First-principles data

Compound, Space group, Theory, Remark, Calculated band gap with SOC [eV]
La5In2Sb, I4/mcm, r²SCAN, -, 0.00
Ni7Au, Fm-3m, r²SCAN, -, 0.00
Ba3CrU2S9, P-3m1, r2SCAN+rVV10, -, 0.00
BiInSn2Te4, I-4m2, HSE06, -, 0.00
CaNi4Sb12, Im-3, r²SCAN, -, 0.00
HoZrSb, I4/mmm, r2SCAN+rVV10, 4f levels left out, 0.00